Calculated properties

Hf₅Sb₄ (P6₃/mcm, hexagonal) / r2SCAN / magnetic moment per atom: 0.00 μB per atom
CsRb₂LaF₆ (C2/m, monoclinic) / r2SCAN / La 4f PDOS per atom integrated over occupied states: 0.2 / centre of gravity of the occupied La 4f states with respect to the top of the valence band: -0.56 eV / F 2p PDOS per atom integrated over occupied states: 5.7 / centre of gravity of the occupied F 2p states with respect to the top of the valence band: -0.75 eV
YBiCo₂Se₅ (P4/nmm, tetragonal) / r2SCAN+rVV10 / mean atomic volume: 22.4 Å^3/atom
Pt₅Cu (C2/m, monoclinic) / MS1 (remark: doubtful: it includes the strain energy of another functional's geometry) / enthalpy of formation: -0.07 eV/atom